DFT results

1. magnesium hafnium platinum antimonide MgHfPt2Sb2 (space group I-42d, no. 122): r2SCAN + spin-orbit coupling (remark: The undoped crystal's own electrons and holes change the coefficient by 10 μV/K or more up to 10¹⁹ per cm³ at 300 K, up to 10¹⁹ at 600 K and up to 10²⁰ at 900 K, and the second set's often at heavier doping and lower temperature too. Those values hang on the gap, and on giving electrons and holes the same relaxation time. HSE06 gives these bands a gap of 0.07 eV) intrinsic σ/τ at 300 K 0.33 ×10¹⁸ per Ω m s, intrinsic σ/τ at 600 K 1.1 ×10¹⁸ per Ω m s, intrinsic σ/τ at 900 K 2.4 ×10¹⁸ per Ω m s
2. calcium rhodium germanide CaRhGe (space group P4/nmm, no. 129): DFT (r2SCAN) zz component of the Ca electric-field-gradient tensor in its principal axis system -0.79 ×10²¹ V/m², ηQ(Ca) 0.00, Ca NQCC (absolute value) 0.778 MHz, highest pure quadrupole resonance frequency of calcium 0.167 MHz, zz component of the Rh electric-field-gradient tensor in its principal axis system 0.57 ×10²¹ V/m², ηQ(Rh) 0.00
3. lanthanum bismuth selenide LaBi3Se6 (space group P21/m, no. 11): r2SCAN+rVV10 elastic modulus c11 78.6 GPa, elastic modulus c12 31.3 GPa, elastic modulus c13 26.4 GPa, elastic modulus c22 84.6 GPa, elastic modulus c23 23.0 GPa, elastic modulus c33 51.9 GPa
4. film of bcc W(110) on orthorhombic SiSe2(110): r2SCAN+rVV10 with HSE06 band edges (remark: this method failed a lab check: a barrier's change between two metals on one substrate) Schottky barrier to the conduction band 0.737 eV, Schottky barrier to the valence band 1.92 eV